| formula | space group | functional | result |
|---|---|---|---|
| IrCuZnGa | I-4m2 | DFT-r2SCAN | unit-cell volume 106.3 Å³; number of formula units Z 2 |
| NiAuCo₂In₂ | P3m1 | DFT-PBEsol | unit-cell volume (Z = 1) 86.07 Å³; volume per atom 14.35 Å³ |
| YRe2 | P63/mmc | DFT-r2SCAN | unit-cell volume 222.8 Å³; number of atoms in the cell 12 |
| SrBr₂·H₂O | Pnma | r2SCAN+rVV10 | unit-cell volume 444.0 Å³; number of atoms in the cell 24 |
| Mn₂TeI₈ | C2/m | r2SCAN+U+rVV10 | unit-cell volume (Z = 2) 890.6 Å³ |
| Ag2PbZrS2Se2 | C2 | PET-MAD-S 1.6 (machine-learned potential) | unit-cell volume 415.6 Å³; number of atoms in the cell 16; volume per atom 25.97 Å³ |
| Rb₆OSe₂ | P3̄m1 | r2SCAN+rVV10 | unit-cell volume 287.9 Å³; number of atoms in the cell 9 |
| V₂Sb | I4/mmm | DFT-r2SCAN | unit-cell volume (Z = 4) 218.6 Å³ |